Calculations on FeIr4Ga3 (P4/mmm, no. 123) with DFT (r2SCAN) yield a formation energy of -0.39 eV per atom. With MACE-MPA-0 (machine-learned potential), we obtain for UGeSe (I4/mmm, no. 139) a formation energy of -0.80 eV per atom. Calculations on CaPtGe2 (Cmcm) with DFT (r2SCAN) yield a formation energy of -0.76 eV per atom. Calculations on SnCl3 (R-3c) with r2SCAN+rVV10 yield a formation energy of -1.09 eV per atom. With RPA@r2SCAN, we obtain for Sc2NbZn (P4/mmm, no. 123) a formation energy of -0.10 eV per atom. With DFT (PBEsol), we obtain for AcPt2In4 (Pnma, no. 62) a formation energy of -0.66 eV per atom. Calculations on B2PN (I-42d) with PET-MAD-S 1.6 (machine-learned potential) yield a formation energy of -0.48 eV per atom. With DFT (r2SCAN), we obtain for CaIrAs (Cmcm, no. 63) a formation energy of -0.85 eV per atom. With DFT (r2SCAN), we obtain for Hf5In2N3 (R-3m, no. 166) a formation energy of -1.28 eV per atom. With hybrid DFT (HSE06), we obtain for LaNb3O9 (P21/m) a formation energy of -2.91 eV per atom. Calculations on Li5NIBr (Imm2, no. 44) with DFT (r2SCAN) yield a formation energy of -1.02 eV per atom. With DFT (r2SCAN), we obtain for Y3Ag4Ge2Si2 (Immm) a formation energy of -0.56 eV per atom. With DFT (r2SCAN), we obtain for SrMgSi2 (Pnma, no. 62) a formation energy of -0.41 eV per atom. With vdW-DF-cx, we obtain for RbBrF2 (R-3m) a formation energy of -2.16 eV per atom.